formula & space group & functional & bulk modulus K [GPa] \\
\hline
GaMn3N & Pm-3m & r2SCAN & 106 \\
CaGa2O7Sb2 & R32 & r2SCAN & 61 \\